Computed values

1. Ti4SiC2Sb in P-6m2: DFT-r2SCAN magnitude of the Sb quadrupole coupling constant 348 MHz, highest Sb NQR frequency 104 MHz
2. Cu2O2S2Sr2Zn in I4/mmm: r2SCAN + spin-orbit coupling ratio of a-axis electrical conductivity to relaxation time at 900 K without doping 0.0023 ×10¹⁸ per Ω m s, ratio of c-axis electrical conductivity to relaxation time at 900 K without doping 0.0017 ×10¹⁸ per Ω m s